DFT results

| formula | symmetry | system | method | result |
|---|---|---|---|---|
| Ca5CdO6 | C2/m | - | DFT (r2SCAN) | electron DOS mass m_de 0.43 m₀; CB effective density of states at 300 K 7e+18 per cm³; ΔE to next CB 2.32 eV; hole eff. mass 3.0 m₀; density-of-states mass m_d* for holes 13 m₀; valence-band effective DOS at 300 K 1.1e+21 per cm³ |
| rhombohedral Ga₇P₃As₃Sb | #160 | -1.2% uniaxial strain along [0001] | DFT-PBEsol | cell volume per atom 22.2 Å³/atom |